Computed values

Crystal & Space group & Theory & Result \\
\hline
IrNi$_{2}$Mn & I$\bar{4}$m2, No. 119 & DFT (r2SCAN) & 3d orbital population per Mn atom (occupied states) 5.6; barycentre of the filled part of the Mn 3d band referenced to the Fermi energy -2.90 eV; 3d orbital population per Ni atom (occupied states) 8.8; barycentre of the filled part of the Ni 3d band referenced to the Fermi energy -2.10 eV; 5d orbital population per Ir atom (occupied states) 8.1; barycentre of the filled part of the Ir 5d band referenced to the Fermi energy -3.43 eV \\
Hf3NiPd2Ga3 & P-6 & DFT (r2SCAN) & 4s orbital population per Ga atom (occupied states) 1.1; barycentre of the filled part of the Ga 4s band referenced to the Fermi energy -7.13 eV; 4p orbital population per Ga atom (occupied states) 2.5; barycentre of the filled part of the Ga 4p band referenced to the Fermi energy -3.09 eV \\
C13H13N3OS & P21 & r²SCAN+rVV10 & 2p orbital population per N atom (occupied states) 3.3; N 2p-band center vs. VBM (occupied states) -5.80 eV; 3p orbital population per S atom (occupied states) 4.4; S 3p-band center vs. VBM (occupied states) -1.39 eV \\
Mg3Pt4In & I4/mmm & DFT (r2SCAN) & 5d orbital population per Pt atom (occupied states) 9.3; barycentre of the filled part of the Pt 5d band referenced to the Fermi energy -3.47 eV; 5s orbital population per In atom (occupied states) 1.3; barycentre of the filled part of the In 5s band referenced to the Fermi energy -6.77 eV; 5p orbital population per In atom (occupied states) 2.6; barycentre of the filled part of the In 5p band referenced to the Fermi energy -4.22 eV \\
LaO$_{3}$ & Cmcm, No. 63 & DFT (r2SCAN) & 5d orbital population per La atom (occupied states) 1.1; La 5d-band center vs. VBM (occupied states) -2.65 eV; 4f orbital population per La atom (occupied states) 0.2; La 4f-band center vs. VBM (occupied states) -1.68 eV; 2p orbital population per O atom (occupied states) 4.3; O 2p-band center vs. VBM (occupied states) -3.35 eV \\
SnMg$_{30}$CaO$_{32}$ & P4/mmm, No. 123 & DFT (r2SCAN) & 5s orbital population per Sn atom (occupied states) 1.7; Sn 5s-band center vs. VBM (occupied states) -4.74 eV; 5p orbital population per Sn atom (occupied states) 1.1; Sn 5p-band center vs. VBM (occupied states) -6.64 eV; 2p orbital population per O atom (occupied states) 5.5; O 2p-band center vs. VBM (occupied states) -5.12 eV \\
Zn$_{16}$IrZr$_{2}$ & R3m, No. 160 & DFT (r2SCAN) & 4d orbital population per Zr atom (occupied states) 3.7; barycentre of the filled part of the Zr 4d band referenced to the Fermi energy -1.93 eV; 5d orbital population per Ir atom (occupied states) 8.5; barycentre of the filled part of the Ir 5d band referenced to the Fermi energy -2.66 eV; 3d orbital population per Zn atom (occupied states) 10; barycentre of the filled part of the Zn 3d band referenced to the Fermi energy -7.85 eV \\
RuCa$_{3}$N$_{3}$ & Cmcm, No. 63 & DFT (r2SCAN) & 4d orbital population per Ru atom (occupied states) 6.6; Ru 4d-band center vs. VBM (occupied states) -3.88 eV; 2p orbital population per N atom (occupied states) 4.5; N 2p-band center vs. VBM (occupied states) -3.85 eV \\
AmMn$_{2}$LaO$_{6}$ & Pmc2$_{1}$, No. 26 & r²SCAN+U & 6d orbital population per Am atom (occupied states) 1.2; Am 6d-band center vs. VBM (occupied states) -4.37 eV; 5f orbital population per Am atom (occupied states) 6.2; Am 5f-band center vs. VBM (occupied states) -0.58 eV; 2p orbital population per O atom (occupied states) 4.9; O 2p-band center vs. VBM (occupied states) -3.77 eV \\
SnInAu$_{14}$ & P4/mmm, No. 123 & DFT (r2SCAN) & 5d orbital population per Au atom (occupied states) 9.7; barycentre of the filled part of the Au 5d band referenced to the Fermi energy -4.49 eV; 5s orbital population per In atom (occupied states) 1.4; barycentre of the filled part of the In 5s band referenced to the Fermi energy -6.33 eV; 5p orbital population per In atom (occupied states) 2.4; barycentre of the filled part of the In 5p band referenced to the Fermi energy -4.40 eV \\
La2Ga3Si & Pmm2 & DFT (r2SCAN) & 5d orbital population per La atom (occupied states) 2.1; barycentre of the filled part of the La 5d band referenced to the Fermi energy -1.92 eV; 4f orbital population per La atom (occupied states) 0.1; barycentre of the filled part of the La 4f band referenced to the Fermi energy -1.76 eV; 4s orbital population per Ga atom (occupied states) 1.0; barycentre of the filled part of the Ga 4s band referenced to the Fermi energy -7.08 eV \\
VNbS$_{4}$ & Cmm2, No. 35 & r²SCAN+rVV10 & 4d orbital population per Nb atom (occupied states) 4.0; 3d orbital population per V atom (occupied states) 3.8; V 3d-band center vs. VBM (occupied states) -2.09 eV; 3p orbital population per S atom (occupied states) 4.4; S 3p-band center vs. VBM (occupied states) -2.86 eV \\
CdCu$_{2}$Cs$_{2}$Br$_{6}$ & C2/m, No. 12 & r²SCAN+rVV10 & 5p orbital population per Cs atom (occupied states) 6.0; Cs 5p-band center vs. VBM (occupied states) -8.05 eV; 3d orbital population per Cu atom (occupied states) 9.8; Cu 3d-band center vs. VBM (occupied states) -1.07 eV; 4d orbital population per Cd atom (occupied states) 10; Cd 4d-band center vs. VBM (occupied states) -8.63 eV \\
NbBi$_{12}$O$_{20}$ & I23, No. 197 & DFT (r2SCAN) & 2p orbital population per O atom (occupied states) 4.8; barycentre of the filled part of the O 2p band referenced to the Fermi energy -5.36 eV \\
BiInCoLa$_{4}$ & Cmcm, No. 63 & DFT (r2SCAN) & 5d orbital population per La atom (occupied states) 2.1; barycentre of the filled part of the La 5d band referenced to the Fermi energy -1.70 eV; 4f orbital population per La atom (occupied states) 0.2; barycentre of the filled part of the La 4f band referenced to the Fermi energy -1.29 eV; 3d orbital population per Co atom (occupied states) 7.9; barycentre of the filled part of the Co 3d band referenced to the Fermi energy -2.03 eV \\
AlLa$_{2}$Si$_{2}$ & P4/mbm, No. 127 & DFT (r2SCAN) & 5d orbital population per La atom (occupied states) 2.3; barycentre of the filled part of the La 5d band referenced to the Fermi energy -2.33 eV; 4f orbital population per La atom (occupied states) 0.2; barycentre of the filled part of the La 4f band referenced to the Fermi energy -1.77 eV; 3p orbital population per Al atom (occupied states) 1.9; barycentre of the filled part of the Al 3p band referenced to the Fermi energy -2.73 eV \\